Calculated properties

* In3Te2S2 (C2/m): DFT-PBEsol volume of the unit cell (Z = 2) 386.0 Å³, volume per atom 27.57 Å³
* InPdTe4 (P2/m): r2SCAN+rVV10 volume of the unit cell (6 atoms) 162.3 Å³, volume per atom 27.05 Å³
* BeK2GeCl6 (R3): DFT-PBEsol volume of the unit cell (hexagonal axes) 909.4 Å³, number of atoms in the cell 30
* In3Cu (P4/mmm): DFT (r2SCAN) volume of the unit cell (4 atoms) 85.88 Å³
* CaCu2Zn2 (I4/mmm): DFT-PBEsol volume of the unit cell 339.9 Å³, number of atoms in the cell 20
* GaY3N (Pm-3m): DFT (LDA) volume of the unit cell (Z = 1) 100.6 Å³, volume per atom 20.12 Å³
* BiBa2Br (R-3m): hybrid DFT (HSE06) volume of the unit cell (hexagonal axes) 526.6 Å³, number of atoms in the cell 12
* In3Ga2P2Sb3 (Cm): DFT (r2SCAN) volume of the unit cell (20 atoms) 575.2 Å³, volume per atom 28.76 Å³